Simulation summary

We ran r2SCAN on In2Rh7Ba3 (space group No. 166) and found that its width of the energy range where the principal components of Re ε differ in sign is 0.00 eV and its mean imaginary part of the interband dielectric function from 800 to 2500 nm is 46.
When LiNbO3-type ZnGeO3 (space group No. 161) (T = 600 K) is calculated with r2SCAN, the frequency at 50% cumulative lattice thermal conductivity is 79 1/cm and the frequency at 90% cumulative lattice thermal conductivity is 288 1/cm.
We ran r2SCAN on Mn2SrS4 (space group No. 43) (remark: without LO-TO splitting) and found that its maximum zone-center phonon frequency (no LO-TO splitting) is 359 1/cm.
When HfZr2Co3Zn3In3 (space group Imm2) (+1.5% biaxial strain in the (001) plane) is calculated with vdW-DF-cx, the computed E_gap is 0.00 eV.
When the 193Ir Mössbauer spectrum of IrSr (space group No. 63) is calculated with r2SCAN, the isomer shift at Ir nuclei with respect to a metallic Ir absorber is 2.62 mm/s.
We ran r2SCAN+rVV10 on Ag8In7CmTe12Se4 (space group No. 1) and found that its average volume per atom is 32.3 Å3/atom.
When ScCa (space group No. 129) is calculated with r2SCAN, the Sc quadrupolar coupling constant CQ (absolute value) is 9.41 MHz and the position of the highest-frequency peak in the scandium NQR spectrum is 2.02 MHz.
We ran mBEEF on RhIr4(10-11) (space group No. 166) (7.0 Å slab) and found that its DOS within ~0.2 eV of EF is 1.285 states/eV per atom.
When PuAgF5 (space group No. 15) is calculated with r2SCAN+U, the net magnetization is 0.57 μB per atom.
When U3NaO5S3 (space group No. 189) is calculated with r2SCAN, the energy above the convex hull is 11 meV per atom, the E_coh is 6.11 eV per atom, the mass density is 7.18 g/cm^3 and the formation energy E_f calculated with spin–orbit coupling (SOC) is -2.763 eV per atom.
We ran optB86b-vdW on SnSi8C (space group No. 160) (-2.4% uniaxial deformation along [11-20]) and found that its DOS within ~0.2 eV of EF is 0.119 states/eV per atom.
We ran r2SCAN on Cu2NiCo (space group No. 160) and found that its width of the energy range where the principal components of Re ε differ in sign is 0.00 eV and its mean imaginary part of the interband dielectric function from 800 to 2500 nm is 35.
When LiBa4Ta3O12 (space group P63mc) is calculated with r2SCAN+rVV10, the heat of formation is -3.32 eV per atom.
When Cu4Zn8Sn (space group I4/mmm) is calculated with r2SCAN, the heat of formation is -0.02 eV per atom.
We ran rSCAN on Sn4Si3C (space group No. 156) ((0001) in-plane biaxial strain of +2.25%, no out-of-plane cell relaxation) and found that its DOS within ~0.2 eV of EF is 0.088 states/eV per atom.
When MgCu2Al5 (space group Immm) is calculated with r2SCAN, the L* is 89, the a* value is 0.00, the b* value is -3 and the CIELAB chroma is 3.
When FeMnPaP2 (space group No. 119) is calculated with r2SCAN, the reflectivity for light of wavelength 450 nm is 56 %, the reflectivity for light of wavelength 550 nm is 56 %, the reflectivity for light of wavelength 633 nm is 54 % and the reflectivity for light of wavelength 650 nm is 55 %.
We ran r2SCAN on PdMgTe (space group No. 5) and found that its energy above the convex hull is 83 meV per atom, its E_coh is 3.39 eV per atom, its mass density is 6.72 g/cm^3 and its formation energy E_f calculated with spin–orbit coupling (SOC) is -0.690 eV per atom.
We ran r2SCAN on NaYSiS4 (space group P21/m) and found that its energy above the convex hull is 11 meV per atom, its E_coh is 4.65 eV per atom and its mass density is 2.82 g/cm^3.
When ZrHfAs (space group No. 62) is calculated with r2SCAN, the σ_abs/V for a small spherical nanoparticle in water at λ = 400–700 nm is 14 μm²/μm³ and the σ_abs/V for a small spherical nanoparticle in water at λ = 700–1350 nm is 4.9 μm²/μm³.
When PdCuS2 (space group Pmna) is calculated with r2SCAN+SOC, the DOS within ~0.2 eV of EF is 0.282 states/eV per atom.
When a Mg vacancy defect (VMg) in MgAg2SiSe3S (space group No. 8) is calculated with r2SCAN with HSE06 band edges (remark: further charges may be stable), the (0/-2) CTL above the VBM is 0.46 eV and the (0/-2) CTL below the CBM is 1.45 eV.
We ran r2SCAN on Ti2SrAs2O (space group No. 123) and found that its O 2p PDOS per atom integrated over occupied states is 4.9 and its band center ε_2p − EF of occupied O states is -6.63 eV.
When AgTlLi2Cl6 (space group No. 146) is calculated with r2SCAN, the average Bader volume of Li is 3.8 Å^3, the average Bader volume of Tl is 18.2 Å^3, the average Bader volume of Ag is 19.8 Å^3 and the average Bader volume of Cl is 29.6 Å^3.